Simulation summary

BaCaN (space group P3m1) was studied in r2SCAN+rVV10, where its ρ × λ (worst axis) equals 225 ×10⁻¹⁶ Ω m². Sc2AuSn (space group I4/mmm) was studied in r²SCAN, where its real dielectric function ε_1(633 nm) equals 3.2 and its imaginary permittivity ε″ at 633 nm equals 9.3. Li3RaAs2 (space group C2/m) was studied in r²SCAN, where its distance to the convex hull equals 10 meV/atom, its E_coh equals 2.93 eV atom⁻¹, its ρ equals 4.91 g cm⁻³ and its formation energy E_f calculated with spin–orbit coupling (SOC) equals -0.939 eV atom⁻¹. NiCu3 (space group Pnma) was studied in r²SCAN, where its calculated band gap equals 0.00 eV. In experiments on Cu0.75Ni0.25 (alloy, Fm-3m), the band gap is 0 eV (metallic, no gap). BeAl15Hf7O36(AsO4) (space group P1) was studied in r2SCAN0, where its calculated band gap equals 7.00 eV. ZrSi2-type hafnium disilicide was studied in r²SCAN, where its interband imaginary permittivity ε″ at 3 eV equals 20 and its interband imaginary permittivity ε″ at 5 eV equals 14. Ni2GaSbO6 (space group R3) was studied in r2SCAN+U, where its K_0 equals 203 GPa. Within r²SCAN, ScHf (space group Pmmn) is found to have an unscreened Drude plasma frequency ħω_p of 3.20 eV, a lowest unscreened intraband plasma energy over electric-field directions of 2.92 eV, a lowest bulk plasmon energy of 8.37 eV, a solar absorptance of an opaque sample of 45 %, a T_lum (film thickness 10 nm) of 21 % and a spectral width of the indefinite-permittivity range of 0.00 eV. ScSnTe (space group P4/nmm) (at a pressure of 2 GPa) was studied in r²SCAN, where its mean atomic volume equals 24.5 Å³/atom. Within r²SCAN, Ca3Rh2In3 (space group P-62m) is found to have a reflectivity at 450 nm of 59 %, a reflectivity at 550 nm of 54 %, a reflectivity at 633 nm of 56 % and a reflectivity at 650 nm of 58 %. SrCaTe4 (space group P4/nbm) was studied in r2SCAN+rVV10, where its in-plane (ab) electron effective mass equals 0.32 m_0 and its electron effective mass along c equals 2.7 m_0. Within r2SCAN+D4, Ge5Si7As2 (space group P3m1) is found to have an exfoliation energy of 15.4 meV/Å².